Formula & Symmetry & Functional & Result \\
\hline
Al$_4$PAs$_3$ & Amm2 & rSCAN & cell volume 355.4 Å³; number of formula units Z 2 \\
MnVFe$_2$Co$_2$Si$_2$ & P$\bar{4}$m2 & PBE & cell volume 89.10 Å³; number of atoms in the cell 8; volume per atom 11.14 Å³ \\
Gd2La2O3N & Pm & HSE06 & cell volume (8 atoms) 127.4 Å³ \\
CuAg$_2$VTe$_4$ & P$\bar{4}$2m & PBEsol & cell volume 227.5 Å³; number of formula units Z 1 \\